DFT results

According to r2SCAN, Lu5Ge3 (Pnma) (elements: metals) has a minimum site-exchange energy of two unlike atoms of 3.69 eV.
At the r2SCAN level, TaHf4N4 (I4/m) shows a minimum site-exchange energy of two unlike atoms of 0.68 eV.
At the r2SCAN level, CuTmBaS3 (Pnma) (remark: another defect is cheaper) shows a minimum site-exchange energy of two unlike atoms of 2.20 eV.
According to r2SCAN, Ir2CaSi2 (Pnma) has a minimum site-exchange energy of two unlike atoms of 3.12 eV.
According to r2SCAN, L12 Pd3Co has a minimum site-exchange energy of two unlike atoms of -0.23 eV.